First-principles data

Nb2CSb2 (R-3m) by r2SCAN+rVV10 => distance to the convex hull 85 meV atom⁻¹, cohesive energy per atom 5.77 eV/atom, density of states at the Fermi energy 0.45 per eV per atom, unrenormalized Sommerfeld coefficient γ0 5.30 mJ/(mol K²), D_calc 7.40 g/cm³, ΔHf (incl. SOC) -0.398 eV/atom